compound	space group	functional	result
Nb2NiIr	P4/mmm	DFT-r2SCAN	principal EFG component Vzz at the Nb site 2.90 ×10²¹ V/m²; modulus of the niobium nuclear quadrupole coupling e²Qq/h 22.4 MHz; highest Nb NQR frequency 3.73 MHz; principal EFG component Vzz at the Ni site -3.02 ×10²¹ V/m²; electric field gradient asymmetry η at the nickel nucleus 0.00
ScMgCu4Sn2	P4/mmm	DFT-r2SCAN	principal EFG component Vzz at the Sc site 0.13 ×10²¹ V/m²; electric field gradient asymmetry η at the scandium nucleus 0.00; modulus of the scandium nuclear quadrupole coupling e²Qq/h 0.717 MHz; highest Sc NQR frequency 0.154 MHz; principal EFG component Vzz at the Mg site 0.50 ×10²¹ V/m²; electric field gradient asymmetry η at the magnesium nucleus 0.00